Simulation summary

monoclinic C13H17FO2 (C2) / HSE06 / calculated least direct gap: 5.26 eV / calculated band gap with spin-orbit coupling: 5.26 eV
indium(101) (I4/mmm) on NdMg2(110) (Fd-3m), fit 3 / r2SCAN+rVV10 / work of separation: 2.10 J/m² / shortest distance across: 2.92 Å / contact potential: 0.768 eV
monoclinic AcFeHfO5 (C2/c) / r2SCAN+U / mean Bader basin volume (Fe): 9.8 Å³ / mean Bader basin volume (Ac): 22.0 Å³ / mean Bader basin volume (Hf): 9.9 Å³ / mean Bader basin volume (O): 15.1 Å³
CeNpN2Te (I4mm) / r²SCAN / sizes of spin moments (with spin-orbit coupling, Np): 2.27 μB
trigonal Ag2HfCl6 (P-31m), two-dimensional crystal, 3-layer-thick film / LDA / calculated smallest direct gap: 2.427 eV
monoclinic ZrSeTe (C2/m) / r2SCAN+rVV10 (remark: without LO-TO splitting) / highest zone-center phonon: 237 cm-1
orthorhombic Ni2Cu3Ga (Cmcm) / r²SCAN / permittivity at 633 nm (ε1): -8.2 / permittivity at 633 nm (ε2): 18
rhombohedral C6H12PN3S (R3m) / r2SCAN+rVV10 / hole mass (in the ab plane): 3.7 m_e / hole mass (along c): 2.2 m_e